First-principles data

1. KNa2O(OH) (I4mm), C on O's site, site 2a at 0 0 0.36: r2SCAN with HSE06 band edges emission width at 300 K (hole capture at charge -1) 0.62 eV
2. BaMg3TiN4 (Cm), Nb on Ti's site: r2SCAN with HSE06 band edges (remark: further charges may be stable) emission width at 300 K (hole capture at charge 0) 0.49 eV
3. orthorhombic yttrium fluoride (No. 62), Mg on the Y site (MgY): HSE06 hybrid DFT (remark: further charges may be stable) emission width at 300 K (electron capture at charge 0) 1.09 eV
4. molybdite (molybdenum trioxide), Sb on the Mo site (SbMo): r2SCAN+rVV10 with HSE06 band edges emission width at 300 K (hole capture at charge -1) 0.63 eV